Compound	Space group	Functional	Remark	ΔE_mix vs. P4/nmm ZrTiSi and P4/nmm ZrTiGe [meV atom⁻¹]
Zr4Ti4SiGe3	I4mm, no. 107	vdW-DF-cx	doubtful: it includes the strain energy of another functional's geometry	-0.009